Within DFT (r2SCAN), ZrTiAl (P63/mmc) is found to have an E_above_hull of 35 meV per atom, an E_coh of 5.02 eV/atom, a total density of states (TDOS) at EF of 0.93 per eV per atom, a bare linear specific-heat coefficient γb of 6.57 mJ/(mol K²) and a theoretical density of 4.96 g/cc.